{"formula": "KSbO3", "sg": "Fd-3m, No. 227", "xc": "r²SCAN", "density [g/cc]": 4.79, "energy of cohesion [eV per atom]": 4.12}
{"formula": "Y3Rh2Pt", "sg": "P4/mmm", "xc": "r²SCAN", "density [g/cc]": 9.087, "mean nearest-neighbor separation [Å]": 2.974, "unit-cell edge length a [Å]": 3.433, "cell length c [Å]": 10.35, "mean bond length between the Y site and its 8 nearest neighbours [Å]": 2.978}
{"formula": "ordered Y3Al0.5Ga0.5C", "sg": "Fm-3m, No. 225", "xc": "r²SCAN", "density [g/cc]": 4.698, "mean nearest-neighbor separation [Å]": 2.638, "unit-cell edge length a [Å]": 9.743, "average distance between C and its 6 nearest neighbours [Å]": 2.436}
{"formula": "Ba12FeRu3O28", "sg": "P1", "xc": "r²SCAN", "density [g/cc]": 5.90, "E_compound − E_competing phases [meV atom⁻¹]": 152, "energy of cohesion [eV per atom]": 4.90}